At the DFT-PBEsol level, FeSi-type AlPt shows a conventional cell volume (8 atoms) of 115.4 Å³.
At the DFT-PBEsol level, barium platinate in P63mc shows a unit cell volume (10 atoms) of 153.5 Å³ and a volume per atom of 15.35 Å³.
According to EAM (force field), Co2Pt7 in P-31m has a cell volume V (Z = 1) of 126.9 Å³.
At the DFT-r2SCAN level, Ba2Mg7F18 in P-1 shows a volume of the conventional unit cell of 328.3 Å³ and a number of formula units Z of 1.